DFT results

Crystal  Symmetry  Case  Theory  Result
LaCuOSe  P4/nmm  -  revPBE  formation energy -1.92 eV/atom
Ge2LaMnPd  I-4m2  (110) biaxial strain, ε = +1%  hybrid DFT (HSE06)  lowest optical phonon at the zone centre (negative if imaginary) 79.68 cm⁻¹
CuNb2Se12Tl3  P21/c  geometry: r2SCAN-rVV10  LAK  calculated least direct gap 1.35 eV
Ag2CdGeSe2Te2  C2  substitutional Li impurity at the Cd site (Li_Cd), in the growth regime where the defect forms most readily  r2SCAN+rVV10 with HSE06 band edges  formation energy with Fermi level at valence band top (charge 0) 0.78 eV; formation energy with Fermi level at valence band top (charge -1) 0.84 eV